Calculations on Pu2Br2Cl3 [C2/m] with HSE06 yield a computed direct gap E_g^dir of 0.70 eV.
With HSE06 + SOC, we obtain for the junction between Al0.3125In0.6875Sb and Al0.1875In0.8125Sb, (001) orientation, at the in-plane lattice constant of InSb a conduction band offset of Al0.1875In0.8125Sb with respect to Al0.3125In0.6875Sb of -0.123 eV, a valence band offset of Al0.3125In0.6875Sb with respect to Al0.1875In0.8125Sb of -0.0164 eV, a computed energy gap of Al0.3125In0.6875Sb of 0.448 eV and a computed energy gap of Al0.1875In0.8125Sb of 0.309 eV.
Calculations on Cu3Si [C2/m] with r²SCAN yield a principal component of the electric field gradient at the silicon site of -1.73 ×10²¹ V/m² and a η of the EFG at Si of 0.99.
Calculations on Mg6Ga3Si2Ge [C2] (-0.8% (001) biaxial strain) with PET-OMAD-S (machine-learned potential) yield a lowest zone-centre optic mode frequency (negative when imaginary) of 68.06 cm⁻¹.